[SOGGA] SiS2 [C2/m]: volume of the unit cell (Z = 6) = 298.0 Å³
[DFT-r2SCAN] BaInAs [Pnma]: volume of the unit cell (12 atoms) = 387.4 Å³
[DFT-r2SCAN] RhPd6Pt5 [Immm]: volume of the unit cell (Z = 2) = 360.2 Å³, volume per atom = 15.01 Å³
[r2SCAN+SOC] Ti2Ru3AgAl2 [I-4m2]: volume of the unit cell = 229.4 Å³, number of atoms in the cell = 16